Computed values

MgSiO3 (Pbcn) was studied in DFT-r2SCAN, where its conventional cell volume equals 430.0 Å³ and its number of formula units Z equals 8.

Within DFT-r2SCAN, LiCu2S2 (P-3m1) is found to have a cell volume of 76.60 Å³ and a number of formula units Z of 1.

Within r²SCAN+U, trigonal InNiNaF6 (#150) is found to have a unit cell volume of 355.1 Å³ and a number of atoms in the cell of 27.

Within DFT-r2SCAN, rhombohedral IrCo3Ag4Te8 (#166) is found to have a cell volume V (hexagonal axes) of 1234 Å³ and a number of atoms in the cell of 48.

hexagonal Co3LuB2 (#191) was studied in DFT-r2SCAN, where its unit cell volume equals 62.45 Å³, its number of formula units Z equals 1 and its volume per atom equals 10.41 Å³.

hexagonal AlZnTm (#194) was studied in DFT-r2SCAN, where its volume of the conventional unit cell (6 atoms) equals 118.2 Å³.

triclinic Sn2Rb2KCl8 (#2) was studied in DFT-r2SCAN, where its cell volume (Z = 1) equals 532.2 Å³.

Within r²SCAN+rVV10, La2TiAu4O2 (Pnma) is found to have a unit cell volume of 698.4 Å³, a number of formula units Z of 4 and a volume per atom of 19.40 Å³.

Mn2AuAl (Pmmm) was studied in PET-OMat-S (machine-learned potential), where its volume of the unit cell (4 atoms) equals 59.37 Å³.

Within DFT-PBE, MoWN2 (P3m1) is found to have a unit cell volume (16 atoms) of 162.2 Å³.

Y2Pt3Ga (R-3m) was studied in DFT-PBE, where its unit-cell volume (hexagonal axes) equals 339.3 Å³ and its number of atoms in the cell equals 18.

hexagonal NiSe (P63/mmc) was studied in DFT-r2SCAN, where its unit-cell volume equals 60.75 Å³ and its number of atoms in the cell equals 4.

orthorhombic Ta16ZrAl7O48 (#69) was studied in DFT-r2SCAN, where its unit cell volume equals 3136 Å³ and its number of formula units Z equals 4.

tetragonal CuAg3 (#123) was studied in DFT-r2SCAN, where its unit cell volume equals 63.30 Å³ and its number of formula units Z equals 1.

orthorhombic CoHfB4 (#65) was studied in DFT-r2SCAN, where its unit cell volume equals 205.4 Å³, its number of formula units Z equals 4 and its volume per atom equals 8.560 Å³.

Within PET-MAD-S 1.6 (machine-learned potential), triclinic SnSi4CGe4 (#1) is found to have a unit cell volume of 196.8 Å³ and a number of atoms in the cell of 10.

Within r²SCAN+D3(BJ), tetragonal LaSBr (lanthanum sulfide bromide) (#129) is found to have a conventional cell volume (6 atoms) of 173.8 Å³.

Within DFT-r2SCAN, cubic AlRh2Ta (#225) is found to have a volume of the conventional unit cell (16 atoms) of 238.0 Å³.

Within HSE12s, monoclinic Ti2CPb (#12) is found to have a unit cell volume (8 atoms) of 123.5 Å³.

Within DFT-r2SCAN, chalcopyrite InAuS2 is found to have a volume of the conventional unit cell of 385.9 Å³ and a number of formula units Z of 4.

Within DFT-r2SCAN, cubic CoVAs (#216) is found to have a volume of the unit cell of 166.9 Å³ and a number of formula units Z of 4.

Within WC, monoclinic Ti3Si3N8 (#6) is found to have a conventional cell volume of 168.5 Å³ and a number of formula units Z of 1.

Within PET-OMat-S+D3(BJ) (machine-learned potential), Cs5AgAs2 (R-3m) is found to have a unit cell volume (hexagonal axes) of 956.2 Å³ and a number of formula units Z of 3.

Within DFT-r2SCAN, monoclinic Bi3Pd7 (#12) is found to have a cell volume V of 362.0 Å³ and a number of formula units Z of 2.

tetragonal WOBr4 (tungsten oxytetrabromide) (#79) was studied in r²SCAN+rVV10, where its conventional cell volume (Z = 2) equals 313.9 Å³.

Within DFT-r2SCAN, orthorhombic Be4CoTi (#65) is found to have a unit-cell volume (12 atoms) of 117.6 Å³.

orthorhombic InAlSc4N6 (#65) was studied in DFT (LDA), where its unit cell volume equals 258.7 Å³ and its number of formula units Z equals 2.

MgGeI4 (P2/m) was studied in r²SCAN+rVV10, where its volume of the unit cell equals 210.1 Å³, its number of atoms in the cell equals 6 and its volume per atom equals 35.02 Å³.

Nb2SnC MAX phase (P63/mmc) was studied in BLYP, where its volume of the unit cell equals 134.5 Å³, its number of formula units Z equals 2 and its volume per atom equals 16.81 Å³.

Within SevenNet-l3i5 (machine-learned potential), monoclinic Pb3SnMgSe5 (#8) is found to have a conventional cell volume of 557.4 Å³, a number of formula units Z of 2 and a volume per atom of 27.87 Å³.

AgAl4 (R-3m) was studied in EAM (force field), where its conventional cell volume (hexagonal axes, 15 atoms) equals 249.4 Å³.

rhombohedral Ag6AsPS6 (#146) was studied in DFT-PBEsol, where its cell volume V (hexagonal axes) equals 852.8 Å³ and its number of formula units Z equals 3.